Simulation summary

When K4Nb4B7AsO24 in P1, no. 1 is calculated with r2SCAN meta-GGA, the conventional cell volume is 548.4 Å³ and the number of atoms in the cell is 40.

We ran r²SCAN-L on Rh4Sn3Pb5 in P-43m, no. 215 and found that its conventional cell volume (12 atoms) is 284.0 Å³ and its volume per atom is 23.66 Å³.

When K2H2SSe in Pm, no. 6 is calculated with SevenNet-l3i5 (machine-learned potential), the conventional cell volume is 151.0 Å³, the number of atoms in the cell is 6 and the volume per atom is 25.17 Å³.

When CaNiF6 in R-3, no. 148 is calculated with PBEsol+U, the conventional cell volume (hexagonal axes) is 290.1 Å³ and the number of formula units Z is 3.